When ZnAs2 (space group P21/c) is calculated with DFT (r2SCAN), the density ρ is 5.12 g/cc, the decomposition energy ΔE_d (compound minus competing phases) is -91 meV atom⁻¹ and the cohesive energy is 2.63 eV per atom. In experiments on ZnAs2 (P21/c), the density is 4.94 g/cm³ (monoclinic).
When Sc3GaO6 (space group R-3) is calculated with r²SCAN+rVV10, the density ρ is 4.42 g/cc, the decomposition energy ΔE_d (compound minus competing phases) is 11 meV atom⁻¹ and the cohesive energy is 6.74 eV per atom.
We ran r²SCAN+rVV10 on BiSbTe (space group P3m1, #156) and found that its density ρ is 7.62 g/cc, its decomposition energy ΔE_d (compound minus competing phases) is 77 meV atom⁻¹, its cohesive energy is 2.69 eV per atom and its electronic DOS g(E_F) is 0.072 per eV per atom.
When Ge42Te29Se29 glass (at.%) is calculated with r²SCAN+rVV10 (remark: a learned potential made the glass), the density ρ is 4.99 g/cc.
When B4Co2Ho3Mn9 (space group P6/mmm, #191) is calculated with DFT (r2SCAN), the density ρ is 7.95 g/cc, the decomposition energy ΔE_d (compound minus competing phases) is 111 meV atom⁻¹ and the electronic DOS g(E_F) is 0.69 per eV per atom.
We ran DFT (r2SCAN) on ordered Hf1.5Ti0.5N (space group Amm2, #38) and found that its density ρ is 11.60 g/cc, its decomposition energy ΔE_d (compound minus competing phases) is 33 meV atom⁻¹, its cohesive energy is 6.96 eV per atom and its electronic DOS g(E_F) is 0.42 per eV per atom.
We ran DFT (r2SCAN) on Pd2InF7 (space group P21212) and found that its density ρ is 5.43 g/cc, its decomposition energy ΔE_d (compound minus competing phases) is 11 meV atom⁻¹ and its cohesive energy is 3.63 eV per atom.
We ran DFT (r2SCAN) on Fe3Rh (space group Pm-3n) and found that its density ρ is 8.83 g/cc, its decomposition energy ΔE_d (compound minus competing phases) is 87 meV atom⁻¹, its cohesive energy is 4.93 eV per atom and its electronic DOS g(E_F) is 0.49 per eV per atom.
We ran DFT (r2SCAN) on AsClO4Sr2 (space group Pbcm, #57) and found that its density ρ is 4.11 g/cc, its decomposition energy ΔE_d (compound minus competing phases) is -14 meV atom⁻¹ and its cohesive energy is 5.01 eV per atom.
When Si0.69Ca0.31O0.676N0.676 glass is calculated with r²SCAN+rVV10 (remark: a learned potential made the glass), the density ρ is 2.849 g/cc, the E is 127 GPa, the average cation coordination is 4.65, the average nearest-neighbor bond length is 2.000 Å and the formation energy E_f is -2.14 eV per atom.
We ran DFT (r2SCAN) on GeO4Zr (space group I4_1/amd, #141) and found that its density ρ is 5.35 g/cc, its decomposition energy ΔE_d (compound minus competing phases) is 20 meV atom⁻¹ and its cohesive energy is 6.27 eV per atom.
When Ti6AlSb (space group Pm-3) is calculated with DFT (PBEsol), the density ρ is 5.42 g/cc, the decomposition energy ΔE_d (compound minus competing phases) is 31 meV atom⁻¹ and the electronic DOS g(E_F) is 1.54 per eV per atom.
When BaSiO3 (space group P21/c) is calculated with DFT (r2SCAN), the density ρ is 4.59 g/cc, the decomposition energy ΔE_d (compound minus competing phases) is 25 meV atom⁻¹ and the cohesive energy is 6.26 eV per atom. In the lab, BaSiO3 (P212121) shows a density of 4.4 g/cm³.
We ran DFT (r2SCAN) on FeMnSi5 (space group Amm2, #38) and found that its density ρ is 4.55 g/cc, its decomposition energy ΔE_d (compound minus competing phases) is 67 meV atom⁻¹, its cohesive energy is 4.62 eV per atom and its electronic DOS g(E_F) is 0.28 per eV per atom.
We ran DFT (r2SCAN) on KSi18C18H12Br (space group P312) and found that its density ρ is 2.37 g/cc, its decomposition energy ΔE_d (compound minus competing phases) is 49 meV atom⁻¹ and its cohesive energy is 5.31 eV per atom.
When LiO15V6 (space group Cm, #8) is calculated with DFT (r2SCAN), the density ρ is 3.55 g/cc, the cohesive energy is 5.79 eV per atom and the electronic DOS g(E_F) is 0.094 per eV per atom.
We ran r²SCAN+U on Mo5O12F3 (space group P1) and found that its density ρ is 4.23 g/cc. Experimentally, MoO2.4F0.6 (alloy, cubic ReO3 structure, Pm-3m) has a density of 4.11 g/cm³ (directly measured density).
We ran DFT (r2SCAN) on half-Heusler BiCePt and found that its density ρ is 11.16 g/cc, its decomposition energy ΔE_d (compound minus competing phases) is -85 meV atom⁻¹, its cohesive energy is 5.10 eV per atom and its electronic DOS g(E_F) is 0.00 per eV per atom.
When AuIn3P2Te2 (space group P-4m2, #115) is calculated with DFT (PBEsol), the density ρ is 6.198 g/cc, the mean nearest-neighbor separation is 2.615 Å, the cell parameter a is 4.309 Å, the lattice parameter c is 12.38 Å and the average nearest-neighbor distance at the 4-coordinate Au site is 2.686 Å.
When AlRu3Sb4 (space group Cmc2_1, #36) is calculated with r²SCAN+rVV10, the density ρ is 8.90 g/cc, the decomposition energy ΔE_d (compound minus competing phases) is 167 meV atom⁻¹, the cohesive energy is 4.61 eV per atom and the electronic DOS g(E_F) is 0.44 per eV per atom.
When ordered Ba0.5Ca0.5H2 (space group P2_1/m, #11) is calculated with DFT (r2SCAN), the density ρ is 3.33 g/cc, the decomposition energy ΔE_d (compound minus competing phases) is 46 meV atom⁻¹ and the cohesive energy is 2.85 eV per atom.
When AlOs4Si3 (space group P4/mmm, #123) is calculated with DFT (PBEsol), the density ρ is 14.15 g/cc, the decomposition energy ΔE_d (compound minus competing phases) is -2 meV atom⁻¹ and the electronic DOS g(E_F) is 0.34 per eV per atom.
We ran DFT (r2SCAN) on Dy2Ru2GaSi3 (space group Amm2) and found that its density ρ is 7.94 g/cc, its decomposition energy ΔE_d (compound minus competing phases) is 19 meV atom⁻¹ and its electronic DOS g(E_F) is 0.33 per eV per atom.
We ran r²SCAN+rVV10 on Bi3Yb4 (space group I-43d, #220) and found that its density ρ is 10.5 g/cc.
We ran DFT (r2SCAN) on In2Ru (space group P4/mmm, #123) and found that its density ρ is 8.655 g/cc, its mean nearest-neighbor separation is 2.744 Å, its cell parameter a is 4.563 Å, its lattice parameter c is 3.047 Å and its mean In–neighbor distance (15 nearest neighbors) is 3.478 Å.
When amorphous Si28Sb14Ge12Se46 is calculated with r²SCAN+rVV10 (remark: a learned potential made the glass), the density ρ is 4.070 g/cc, the E is 27.585 GPa, the mean coordination number ⟨r⟩ is 2.950, the average nearest-neighbor bond length is 2.432 Å and the formation energy E_f is -0.186 eV per atom.
We ran r²SCAN+rVV10 on V9Te8 (space group P1) and found that its density ρ is 6.40 g/cc, its decomposition energy ΔE_d (compound minus competing phases) is 67 meV atom⁻¹, its cohesive energy is 4.32 eV per atom and its electronic DOS g(E_F) is 0.39 per eV per atom.
We ran r²SCAN+rVV10 on (SiO2)0.649(Al2O3)0.216(Y2O3)0.135 glass (remark: a learned potential made the glass) and found that its density ρ is 3.14 g/cc.
We ran r²SCAN+rVV10 on (SnO2)0.789(ZnO)0.158(In2O3)0.053 glass (remark: a learned potential made the glass) and found that its density ρ is 6.590 g/cc, its E is 124.961 GPa, its average cation coordination is 5.690, its average nearest-neighbor bond length is 2.070 Å and its formation energy E_f is -1.733 eV per atom.
We ran r²SCAN+rVV10 on NdSe2 (space group P2_1/c, #14) and found that its density ρ is 6.76 g/cc and its decomposition energy ΔE_d (compound minus competing phases) is -3 meV atom⁻¹.
When amorphous Zr76P14Si10 is calculated with DFT (r2SCAN) (remark: a learned potential made the glass), the density ρ is 6.154 g/cc, the mean coordination number ⟨r⟩ is 11.95, the average nearest-neighbor bond length is 3.095 Å and the formation energy E_f is -0.561 eV per atom.
We ran r²SCAN+rVV10 on Ge25As25Se50 glass (at.%) (remark: a learned potential made the glass) and found that its density ρ is 4.519 g/cc, its E is 21.5 GPa, its mean coordination number ⟨r⟩ is 2.75 and its formation energy E_f is -0.103 eV per atom.